DFT results

Ba2InGaO5 in Imma, Ba vacancy
functional: r²SCAN with HSE06 band edges
remark: further charges may be stable
number of unpaired electrons (q = -1): 1
number of unpaired electrons (q = -2): 0.00

NpNa2Cl5 in Cmcm, No. 63
functional: r²SCAN+rVV10
mh* (∥ c): 14 m0